DFT results

## HfAg2Na2Se4 [No. 12]
r2SCAN results
mean Na Bader volume: 10.2 Å^3
mean Ag Bader volume: 20.7 Å^3
mean Hf Bader volume: 13.7 Å^3
mean Se Bader volume: 33.5 Å^3

## CrSr6N5 [No. 193]
r2SCAN results
mean Sr Bader volume: 19.8 Å^3
mean Cr Bader volume: 21.3 Å^3
mean N Bader volume: 21.8 Å^3

## Sn2Au8Ca [No. 71]
r2SCAN results
mean Ca Bader volume: 12.8 Å^3
mean Au Bader volume: 22.1 Å^3
mean Sn Bader volume: 20.6 Å^3

## TiMoCo6 [Pmm2]
r2SCAN results
mean Ti Bader volume: 9.1 Å^3
mean Mo Bader volume: 13.8 Å^3
mean Co Bader volume: 12.0 Å^3

## RhRu2Y4 [No. 166]
r2SCAN results
mean Y Bader volume: 16.6 Å^3
mean Ru Bader volume: 32.4 Å^3
mean Rh Bader volume: 24.3 Å^3

## Mg3LaAs3 [No. 194]
r2SCAN+rVV10 results
mean La Bader volume: 22.6 Å^3
mean Mg Bader volume: 7.2 Å^3
mean As Bader volume: 44.2 Å^3

## Nb8Au [I4/mmm]
r2SCAN results
mean Nb Bader volume: 17.3 Å^3
mean Au Bader volume: 22.8 Å^3

## CuZrHfSc [No. 99]
r2SCAN results
mean Sc Bader volume: 13.9 Å^3
mean Hf Bader volume: 19.1 Å^3
mean Zr Bader volume: 25.6 Å^3
mean Cu Bader volume: 21.6 Å^3

## Sn2Al3RhY3 [No. 189]
r2SCAN results
mean Y Bader volume: 16.4 Å^3
mean Rh Bader volume: 32.4 Å^3
mean Al Bader volume: 14.3 Å^3
mean Sn Bader volume: 35.7 Å^3

## La3Au4Zn2 [Amm2]
r2SCAN results
mean La Bader volume: 21.9 Å^3
mean Au Bader volume: 27.0 Å^3
mean Zn Bader volume: 18.3 Å^3

## Y2CoZn3 [Cm]
r2SCAN results
mean Y Bader volume: 16.3 Å^3
mean Co Bader volume: 20.7 Å^3
mean Zn Bader volume: 20.4 Å^3

## GaLa2SrN [No. 123]
r2SCAN+rVV10 results
mean Sr Bader volume: 19.7 Å^3
mean La Bader volume: 25.7 Å^3
mean Ga Bader volume: 44.1 Å^3
mean N Bader volume: 15.9 Å^3